{"compound": "ZrRhAu", "space_group": "P63/mmc", "method": "DFT-r2SCAN", "imaginary part of the interband dielectric function at 3 eV": 18, "imaginary part of the interband dielectric function at 5 eV": 13}
{"compound": "Ga2AlNP2", "space_group": "P3m1", "system": "+1% biaxial strain in the (0001) plane", "method": "PET-OMAD-S+D3(BJ) (machine-learned potential)", "average volume per atom [Å3/atom]": 17}
{"compound": "krypton", "space_group": "P63/mmc, #194", "method": "HSE06+D3", "remark": "doubtful: two programs disagree under rev-vdW-DF2", "average volume per atom [Å3/atom]": 56}
{"compound": "yaroshevskite (Cu9V4O18Cl2)", "method": "DFT-r2SCAN", "hole effective mass along the a axis [mₑ]": 2.2, "effective mass of holes at 13° to the c-axis [mₑ]": 45}
{"compound": "Cs1 Ge1 Rh1", "space_group": "P4/nmm, #129", "method": "r2SCAN+rVV10", "first-neighbor distance r(Rh–Ge) [Å]": 2.43, "first-neighbor distance r(Cs–Ge) [Å]": 3.61}
{"compound": "In4 La5 Sn1", "space_group": "P4/mmm, #123", "method": "DFT-r2SCAN", "avg. Bader vol. (La) [Å3]": 26.2, "avg. Bader vol. (In) [Å3]": 35.8, "avg. Bader vol. (Sn) [Å3]": 35.5}
{"compound": "ordered CdSe0.75S0.25", "space_group": "Pmn21, #31", "system": "substitutional F impurity at the S site (F_S), in the growth limit that most favours this defect", "method": "r2SCAN+rVV10 with HSE06 band edges", "remark": "further charges may be stable", "ΔH_f (E_F = E_VBM + E_g/2) [eV]": 0.55}
{"compound": "titanium trialuminide", "space_group": "I4/mmm, #139", "method": "DFT-r2SCAN", "mean interband ε″ (800–2500 nm)": 28}